{"compound": "Y3RhIr2Sn3", "space_group": "P-62m, no. 189", "method": "r²SCAN", "L* value": 74, "CIELAB a*": -3, "b* coordinate in CIELAB colour space": 1, "C* (CIELAB color)": 3}
{"compound": "Sr2Ca", "space_group": "Cmcm, no. 63", "method": "r²SCAN", "unscreened plasma frequency [eV]": 1.30, "Fermi velocity vF (rms) [×10⁵ m/s]": 2.88, "interconnect figure of merit ρλ [×10⁻¹⁶ Ω m²]": 93.7, "minimum plasma frequency [eV]": 0.96, "maximum plasma frequency [eV]": 1.68, "ρλ along the most favorable axis [×10⁻¹⁶ Ω m²]": 56.1}
{"compound": "LaRhGeN", "space_group": "P4/nmm", "method": "r²SCAN", "unscreened Drude ħω_p [eV]": 3.66, "lowest plasmon energy [eV]": 12.99, "percentage of solar radiation absorbed by an opaque slab [%]": 63, "T_vis of a 10 nm film [%]": 48, "hyperbolic bandwidth [eV]": 0.00, "mean interband ε″ (800–2500 nm)": 6.5}
{"compound": "Ti3MoC3", "space_group": "Cmcm, no. 63", "method": "r²SCAN", "⟨q_Bader⟩(Ti) [e]": 1.68, "⟨q_Bader⟩(Mo) [e]": 0.45, "⟨q_Bader⟩(C) [e]": -1.83}
{"compound": "NbZr2C", "space_group": "Cmcm, no. 63", "system": "+3% biaxial strain in (010), no Poisson relaxation", "method": "PET-OMat-S (machine-learned potential)", "softest optical mode frequency at q = 0 (negative if unstable) [cm-1]": -88.61}
{"compound": "Ga8P3As4Sb", "space_group": "Pm, no. 6", "method": "GW (G0W0@r²SCAN)", "calculated electronic band gap [eV]": 1.24}
{"compound": "Sn(PO4)F", "space_group": "Pnma, no. 62", "method": "r²SCAN+rVV10", "modulus of elasticity in shear [GPa]": 41, "elastic modulus [GPa]": 105}
{"compound": "CaPdF4", "space_group": "I4/mcm, no. 140", "method": "r²SCAN", "peak center of the strongest Raman line [cm-1]": 515, "strongest Raman peak area as % of total spectral area": 52, "Raman efficiency of the strongest peak [×10⁻⁹ per cm per sr]": 190, "Raman efficiency summed over all modes [×10⁻⁹ per cm per sr]": 370, "average electronic dielectric constant": 2.76}
{"compound": "SiGe", "space_group": "I-4, no. 82", "method": "PBEsol", "polycrystalline shear wave velocity [km/s]": 3.784, "θD from the mean sound velocity [K]": 448.8}
{"compound": "Sc5Mg3", "space_group": "Cmmm, no. 65", "method": "r²SCAN", "volume [Å^3/atom]": 23.9}
{"compound": "Li2CdSiO4", "space_group": "Pmn2_1, no. 31", "system": "conduction electrons", "method": "r²SCAN + spin-orbit coupling", "thermopower S with 1e+18 carriers/cm³ at 600 K [μV K⁻¹]": -476, "thermopower S with 1e+19 carriers/cm³ at 600 K [μV K⁻¹]": -282, "thermopower S with 1e+20 carriers/cm³ at 600 K [μV K⁻¹]": -112}
{"compound": "Ba2Sn3S8", "space_group": "C2/m, no. 12", "method": "r²SCAN+rVV10 shifted to the HSE06 gap", "calculated absorption onset energy minus bandgap [eV]": 0.50, "photon energy at which the direct absorption coefficient reaches 10 μm⁻¹ [eV]": 3.11, "direct absorption coefficient at 589 nm [per μm]": 0.00, "ideal solar cell efficiency η (thickness L = 0.5 μm, direct absorption) [%]": 10.6}
{"compound": "MnTe (0001) [P6_3/mmc] on Mg2Sn (111) [Fm-3m]", "method": "r²SCAN+rVV10", "work of separation per unit area [J m⁻²]": 0.42, "shortest nearest-neighbour distance across the interface [Å]": 2.94, "potential step due to the interface dipole [eV]": 1.13}
{"compound": "Cu14ZnIn", "space_group": "P4/mmm", "method": "r²SCAN", "net magnetic moment μ [μB per atom]": 0.00}
{"compound": "Fe6Ga5", "space_group": "C2/m, no. 12", "system": "(001) surface", "method": "r²SCAN", "specific surface energy [J m⁻²]": 1.62}
{"compound": "polar orthorhombic ZrO2", "system": "substitutional calcium impurity at the zirconium site, with 12.5% calcium", "method": "HSE06", "calculated largest gap near EF [eV]": 3.539, "calculated E_LUMO − E_HOMO [eV]": 0.806, "total magnetic moment per cell [μ_B]": 2, "maximum local spin moment [μ_B]": 0.542, "measured": "undoped ZrO2 (phase not stated): band gap = 5.8 eV (indirect)"}